Formula, Symmetry, Theory, Remark, Result
Na₂HgPb intermetallic, "F4̄3m, cubic", DFT (r2SCAN), -, states at the Fermi level 0.14 per eV per atom
Ti₅CuNi₂ intermetallic, "P4₂/mmc, tetragonal", r2SCAN+rVV10, -, formation energy -0.1 eV per atom
non-crystalline (GeO₂)₀.₅₅₁(La₂O₃)₀.₂₂₅(Nb₂O₅)₀.₂₂₅, -, DFT (r2SCAN), a learned potential made the glass, static dielectric constant 14.530
CaLaMg2Co, P4/mmm, DFT (r2SCAN), -, states at the Fermi level 0.54 per eV per atom